Compound, Symmetry, Method, Remark, Magnetic moment [μB per formula unit]
trigonal BiPt2Te3 (bismuth platinum telluride), "P-3m1, trigonal", r2SCAN+rVV10, -, 0.00
Ba4Sr3Y5Al3SiO18N2, Pm, DFT (r2SCAN), -, 0.00
rhombohedral KSr2As (potassium strontium arsenide), "R-3m, rhombohedral", r2SCAN+rVV10, the magnetic order is undecided, 0.59
rhombohedral NaFe2IO6, "R3, rhombohedral", r2SCAN+rVV10, -, 0.00
orthorhombic Mn2RhS4 (manganese rhodium sulfide), "Imma, orthorhombic", DFT (r2SCAN), -, 0.00
hR24-WB3, -, DFT (r2SCAN), -, 0.00
Ta2Te, P4/nmm, r2SCAN+rVV10, -, 0.00
orthorhombic La2Yb2Te5 (lanthanum ytterbium telluride), "Cmcm, orthorhombic", r2SCAN+rVV10, -, 0.00
triclinic Li2Co3F12 (lithium cobalt fluoride), "P1, triclinic", r2SCAN+U, the magnetic order is undecided, 0.00
hexagonal CePdGe (cerium palladium germanide), "P6_3/mmc, hexagonal", DFT (r2SCAN), -, 0.00
orthorhombic intermetallic FePt5, "Cmmm, orthorhombic", PBEsol+SOC, -, 4.43
tetragonal Li2Ti2Sb2O, "I4/mmm, tetragonal", r2SCAN+rVV10, -, 0.00
Mn3Ga2Ge, Amm2, DFT (r2SCAN), the magnetic order is undecided, 0.00
cubic intermetallic ScPdCoIn, "F-43m, cubic", rSCAN, other calculations of this phase find no net moment, 1.19
tetragonal intermetallic Mn2Ga3, "P4/m, tetragonal", DFT (r2SCAN), -, 0.00
monoclinic BaY2WTe6 (barium yttrium tungsten telluride), "Cm, monoclinic", DFT (r2SCAN), -, 0.00
tetragonal CsNa2Pb2F7 (cesium sodium lead fluoride), "I4/mmm, tetragonal", DFT (r2SCAN), -, 0.00
Fe3Al2Si3O12, Ia-3d, BLYP, -, 4.0
Ag2InGaO4, P2/m, r2SCAN+rVV10, -, 0.00
hexagonal AlW3N6 (aluminum tungsten nitride), "P6_3/mcm, hexagonal", DFT (r2SCAN), -, 0.00
AcRu4Sb12, Im-3, DFT (r2SCAN), -, 0.00
monoclinic AgIn36Te17Se18, "Cm, monoclinic", r2SCAN+rVV10, -, 0.00
cubic MoTlBr6 (molybdenum thallium bromide), "Fm-3m, cubic", DFT (LDA), another spin order may be lower, 0.98
hexagonal BaCuP (barium copper phosphide), "P6_3/mmc, hexagonal", DFT (r2SCAN), -, 0.00